DFT results

r2SCAN predicts that Ra2CuPoO6 in I4/mmm has an E above hull of 11 meV atom⁻¹, an E_coh per atom of 4.32 eV atom⁻¹, a density of 9.08 g/cm^3 and a formation energy with SOC of -1.646 eV atom⁻¹.
HSE06 gives Mo2SnS6 in P-3m1 (on the lattice of Hf2SnS6) a largest local spin magnetic moment μ_spin of 1.797 Bohr magnetons.
r2SCAN gives AuInS in P2_1/c a bulk modulus divided by modulus of rigidity of 2.41, a longitudinal sound velocity vL of 3.28 km s⁻¹, a shear wave velocity of 1.70 km s⁻¹, an average sound speed v_avg of 1.90 km s⁻¹, a characteristic Debye temperature Θ of 198 K and a minimal lattice thermal conductivity (k_min) of 0.46 W/mK.
r2SCAN predicts that a neutral palladium vacancy defect in MnPdGe in P-62m (Pd-rich) has a defect formation energy without geometry optimisation of 1.68 eV and a change in total magnetic moment of 1.1 Bohr magnetons.
r2SCAN predicts that La2Fe in C2/m has a La 5d partial density of states at the Fermi level per eV per La atom of 0.94, a La 4f partial density of states at the Fermi level per eV per La atom of 0.088 and a Fe 3d partial density of states at the Fermi level per eV per Fe atom of 0.39.
PET-OMat-S (machine-learned potential) predicts that CrNbWN3 in P3m1 (remark: not the ground state) has an atomic volume of 10.1 Å^3/atom.
r2SCAN gives M'-type dysprosium orthotantalate a phonon free energy Fph(50 K) of 67 meV atom⁻¹, a phonon free energy Fph(100 K) of 66 meV atom⁻¹, a phonon free energy Fph(200 K) of 56 meV atom⁻¹, a phonon free energy Fph(298 K) of 39 meV atom⁻¹, a phonon free energy Fph(600 K) of -49 meV atom⁻¹ and a phonon free energy Fph(1000 K) of -220 meV atom⁻¹.
HSE06 + SOC predicts that AgScSe2 in P-3m1 has an intrinsic Seebeck coefficient along the a axis at 900 K of 145 uV/K and an undoped thermopower at 900 K with ∇T along c of 401 uV/K.
r2SCAN gives V2Os2Al in I4/mmm an interband ε2 at 0.5 eV of 5.9, an interband ε2 at 0.75 eV of 12, an interband ε2 at 1 eV of 14, an interband ε2 at 1.25 eV of 13, an interband ε2 at 1.5 eV of 16 and an interband ε2 at 2 eV of 27.
TPSS gives Ca3Ga3Ge2SbO14 in P321 (on the lattice of Sr3Ga3Ge2SbO14) a theoretical lowest direct band-gap energy E_dir of 3.324 eV.
r2SCAN with HSE06 band edges predicts that ZnSe(110) covered by PdSi (remark: this method failed a lab check: a barrier's change between two contacts on one III–V crystal; this method failed a lab check: a barrier's change between two nitrides or other such compounds on Si or Ge) has an n-type Schottky barrier height of 0.88 eV and a p-type Schottky barrier height of 1.41 eV.
PET-OMat-S (machine-learned potential) gives MgCu4Al in F-43m (remark: without LO-TO splitting) a top zone-centre optical mode of 342 cm⁻¹.
r2SCAN+rVV10 with HSE06 band edges predicts that trigonal MgI2(0001)/tetragonal Bi2O2Se(101) has a hole barrier from MgI2 into Bi2O2Se of -1.98 eV and an electron barrier from Bi2O2Se into MgI2 of 1.21 eV.
r2SCAN gives ZrCuSiAs-type LaMnAsO in P4/nmm a Mn quadrupolar coupling constant CQ (absolute value) of 16.3 MHz, a highest Mn NQR frequency of 4.90 MHz, a principal component of the electric field gradient at the arsenic site of -2.95 ×10²¹ V/m², an arsenic electric field gradient (EFG) asymmetry parameter of 0.00, an As quadrupolar coupling constant CQ (absolute value) of 22.2 MHz and a highest As NQR frequency of 11.1 MHz.
r2SCAN+rVV10 gives zinc titanium nitride (ZnTiN2) in Pna2_1 a bulk modulus K of 174 GPa.
r2SCAN+rVV10 shifted to the HSE06 gap gives Rb2LiLuSb2 in Ibam a theoretical absorption threshold measured from the band-gap energy of 0.61 eV, a direct absorption edge (α = 10 μm⁻¹) of 2.48 eV, a 589 nm absorption coefficient due to k-conserving transitions of 0.40 per μm and a η_max of an ideal 0.5 μm thick solar cell (direct transitions only) of 16.2 %.
r2SCAN gives TiAl3-type TaGa3 (wavelength: 2880, thickness: 10) a minimum principal-axis plasma energy ħω_p,min of 2.45 eV, a median-to-maximum ratio of the plasma frequencies along the three principal axes of 1, a reflectance R at λ = 2880 nm of 46 %, a −ε1/ε2 at 2880 nm of 0.02, a CIE L* of 77 and an a* (+ red, − green) of 2.
r2SCAN predicts that SrNi3Zn6 in R3m has a mean atoms-in-molecules (AIM) basin volume for Sr of 16.8 Å^3, a mean atoms-in-molecules (AIM) basin volume for Ni of 15.0 Å^3 and a mean atoms-in-molecules (AIM) basin volume for Zn of 15.2 Å^3.
HSE06 + SOC predicts that holes in Y4AgBiS8 in R3m has a 600 K Seebeck coefficient when doped to 1e+18 carriers per cubic centimeter of 642 uV/K, a 600 K Seebeck coefficient when doped to 1e+19 carriers per cubic centimeter of 444 uV/K, a 600 K Seebeck coefficient when doped to 1e+20 carriers per cubic centimeter of 247 uV/K and a 600 K Seebeck coefficient when doped to 1e+21 carriers per cubic centimeter of 71 uV/K.
OFR2 predicts that YCoAl5 in P4/mmm (+2% uniaxial strain along [100]) has an atomic volume of 17.1 Å^3/atom.
r2SCAN predicts that Y2Ru3Pd in R-3m has a bulk modulus K of 165 GPa.
r2SCAN gives an isolated Cr solute atom in NiPt3Si4 in P2_1/m (remark: it replaces Pt) a solution enthalpy at the solid solubility limit of -0.04 eV, a volume change ΔV of -3.9 Å³ per solute atom and an impurity magnetic moment of 1.7 Bohr magnetons.
r2SCAN gives Sr3Pd2Cu in P-3m1 an atomic volume of 25.7 Å^3/atom.
r2SCAN+rVV10 gives Y2PS in R-3m a modulus of rigidity (G) of 64 GPa and a modulus of elasticity in tension of 157 GPa.